Simulation summary

| Crystal | Symmetry | System | Theory | Remark | Result | measured |
|---|---|---|---|---|---|---|
| BaSrAuN | No. 63 | - | r²SCAN+rVV10 | - | average on-site harmonic force constant for barium 75 N/m; average on-site harmonic force constant for strontium 103 N/m; average on-site harmonic force constant for gold 30 N/m; average on-site harmonic force constant for nitrogen 76 N/m | - |
| Sr2Zn2In | No. 65 | - | r2SCAN | - | bulk resistivity times mean free path along the axis where the product is largest 45.0 ×10⁻¹⁶ Ω m² | - |
| Mo3S4Se2 | No. 156 | with the lattice vectors of Zr3S4Se2 | HISS | - | total magnetic moment per atom 0.67 μB/atom | - |
| Ga4SbAs3 | P-43m | (100) surface, ending in half a plane of SbAs over 2 Ga | r²SCAN+rVV10 | - | perpendicular relaxation of the outermost antimony atoms away from the slab's central plane 0.20 Å; perpendicular relaxation of the outermost arsenic atoms away from the slab's central plane -0.02 Å | - |
| CuInTe2 | No. 122 | - | r²SCAN+rVV10 | - | calculated smallest direct band-gap energy Eg,dir 0.46 eV | band gap 0.95 eV (chalcopyrite, 298 K) |
| L11 AgSbTe2 | - | - | r²SCAN+rVV10 | - | EFG Vzz (Ag) 0.42 ×10²¹ V/m²; EFG asymmetry parameter η at the Ag site 0.00; EFG Vzz (Sb) -0.15 ×10²¹ V/m²; EFG asymmetry parameter η at the Sb site 0.00; magnitude of CQ(Sb) 1.99 MHz; maximum antimony nuclear quadrupole resonance (NQR) frequency 0.597 MHz | - |
| Co2GeO3 | No. 2 | - | r²SCAN+U | - | gravimetric heat capacity at constant volume (298 K) 0.511 kJ/(kg K) | - |
| AuCuSn2 | No. 148 | - | PBEsol | without LO-TO splitting | ω_max(Γ) 207 cm⁻¹ | - |